DFT results

| compound | symmetry | system | method | remark | result |
|---|---|---|---|---|---|
| Ca2Pd2O5 | Pm | - | r2SCAN | - | net magnetic moment 0.00 μB per atom |
| BiCu2O4 | I41/a | (101) face | r2SCAN | - | surface energy 1.00 J/m² |
| Sr2PtTeO6 | C2/m | holes | HSE06 with spin–orbit coupling | - | Seebeck coefficient at 900 K (doping 1e+18 per cm³) 792 μV/K; Seebeck coefficient at 900 K (doping 1e+19 per cm³) 593 μV/K; Seebeck coefficient at 900 K (doping 1e+20 per cm³) 395 μV/K; Seebeck coefficient at 900 K (doping 1e+21 per cm³) 196 μV/K |
| amorphous Fe74B13Sc13 | - | - | r2SCAN | a learned potential made the glass | density 6.49 g/cm³ |
| Ba5Nb4O15 | P-3m1 | (01-13) face | r²SCAN+rVV10 | - | surface energy 1.07 J/m² |
| CoPd3Pt4 | I4/mmm | - | r2SCAN | - | interband ε2 (0.5 eV) 125; interband ε2 (0.75 eV) 77; interband ε2 (1 eV) 57; interband ε2 (1.25 eV) 46; interband ε2 (1.5 eV) 37; interband ε2 (2 eV) 22 |
| Ti2Co2Sn | R-3m | - | r²SCAN with spin–orbit coupling | - | magnetic anisotropy constant 0.44 MJ/m³; magnetic anisotropy energy 0.10 meV per magnetic atom; spin magnetisation 0.18 T |
| Mg2Cu3Si | P63/mmc | - | r2SCAN | - | resistivity rise at 300 K 0.39 % per K; resistivity at 77 K 0.77 μΩ cm; resistivity of 8nm wire along best of three axes at 300 K 12 μΩ cm; current weighted mean free path at 300 K 22 nm; Drude lifetime at 300 K 23 fs; electronic thermal conductivity by Wiedemann Franz at 300 K 100 W/(m K) |